When Ti8ON4 (space group P-4m2) is calculated with r2SCAN, the ω<sub>max</sub> is 658 cm-1, the first moment of the normalized phonon density of states is 357 cm-1, the Debye temperature from the mean phonon frequency is 685 K, the width of the largest phonon bandgap is 89 cm-1, the zero-point energy is 66.4 meV/atom and the constant-volume specific heat capacity at 298 K is 0.548 J/g·K.

We ran r2SCAN on double perovskite Ba<sub>2</sub>ScSbO<sub>6</sub> and found that its ω<sub>max</sub> is 748 cm-1, its first moment of the normalized phonon density of states is 312 cm-1, its Debye temperature from the mean phonon frequency is 598 K, its width of the largest phonon bandgap is 101 cm-1, its zero-point energy is 58.0 meV/atom and its constant-volume specific heat capacity at 298 K is 0.375 J/g·K.

When CoSb<sub>2</sub>O<sub>4</sub> (space group P4<sub>2</sub>/m) is calculated with r²SCAN+U, the ω<sub>max</sub> is 734 cm-1, the first moment of the normalized phonon density of states is 313 cm-1, the Debye temperature from the mean phonon frequency is 600 K, the width of the largest phonon bandgap is 44 cm-1, the zero-point energy is 58.1 meV/atom and the constant-volume specific heat capacity at 298 K is 0.382 J/g·K.

We ran r²SCAN+U on Cr(SO<sub>4</sub>)F (space group C2/c) and found that its ω<sub>max</sub> is 1260 cm-1, its highest Γ-point LO phonon wavenumber is 1250 cm-1, its first moment of the normalized phonon density of states is 497 cm-1, its Debye temperature from the mean phonon frequency is 954 K, its width of the largest phonon bandgap is 367 cm-1 and its zero-point energy is 92.5 meV/atom.